DFT results

HSE06 run on Hg₃MoTe₂F₆ in No. 12 finished: calculated direct band gap = 1.99 eV
r2SCAN run on La6IrGa2 in Amm2 finished: elastic constant C11 = 76.1 GPa, elastic constant C12 = 37.2 GPa, elastic constant C13 = 41.0 GPa, elastic constant C22 = 58.4 GPa, elastic constant C23 = 49.3 GPa, elastic constant C33 = 66.9 GPa